Simulation summary

At the r²SCAN level, Pt6Y5 (Cmmm) shows a mean atomic volume of 21.9 Å³/atom. According to HSEsol, Cs2SbCl6 (I41/amd) has a calculated direct band gap of 0.93 eV, a calculated band gap in the presence of spin-orbit coupling of 0.88 eV, a ρ_calc of 3.49 g/cm3 and a formation energy ΔEcp relative to the most competing phases of -11 meV per atom. At the r²SCAN level, Y3LaO6 (Ia-3) shows a pressure coefficient dω/dp of the highest optical phonon of 5.3 cm-1/GPa, a Grüneisen constant of the highest-frequency vibration of 1.33, a γ_min for phonon modes with ω ≥ 50 cm-1 of -2.3 and a bulk modulus of 143 GPa. At the r²SCAN level, Sn2AuPdLa (P21/m) shows an intraband plasma frequency of 4.81 eV, a √⟨v_F²⟩ of 7.54 ×10⁵ m/s, a figure of merit ρ0λ of 16.7 ×10⁻¹⁶ Ω m², a smallest intraband plasma frequency of 3.83 eV, a max. plasma freq. of 5.25 eV and a best-axis ρλ of 13.8 ×10⁻¹⁶ Ω m². At the r²SCAN level, Au4PdIr3La8 (R-3m) shows a g(EF) of 0.55 per eV per atom. According to r²SCAN, SnRh2Sc (P4/mmm) has a mean atomic volume of 16.5 Å³/atom. According to r²SCAN, Ag2W2O7 (P-1) (at 300 K) has a median heat-carrier MFP of 6.8 nm, a median group speed of heat-conducting phonon modes of 1.8 km/s and a median lifetime of heat-carrying phonons of 3.9 ps. At the r²SCAN level, the Ti3GeO8 (201) surface (P2/m) shows a surface formation energy of 0.71 J/m².